Computed values

compound, symmetry, functional, result
Mg6S5Se, P3m1, DFT-PBEsol, cell volume 277.3 Å³; number of atoms in the cell 12; volume per atom 23.11 Å³
KBrCl2, R-3m, DFT-r2SCAN, cell volume (hexagonal axes) 482.6 Å³; number of formula units Z 3